DFT results

BaNi2O6Si (space group C2/m, monoclinic); r²SCAN+U (remark: the magnetic order is undecided); magnetic moment per formula unit: 1.09 μB
MoNi2Rh (space group Pmm2, orthorhombic); r²SCAN; total magnetic moment: 0.00 μB/formula unit
rhombohedral CuLaO3; PBEsol; magnetic moment: 0.00 μB per formula unit
shandite-type Co3S2Sn2; optB86b-vdW; total spin moment per formula unit: 1.00 μB